r2SCAN+rVV10 predicts that Al2SeF4 [Fmmm] has a magnetic moment per formula unit of 0.00 μB.
r²SCAN predicts that Cs2NaCoAs2 [C2/m] has a magnetic moment per formula unit of 0.00 μB.
r²SCAN gives LiAcHfO4 [P4/nmm] a magnetic moment per formula unit of 0.00 μB.
PBEsol gives Sr2RuCdO6 [C2/m] a magnetic moment per formula unit of 2.0 μB.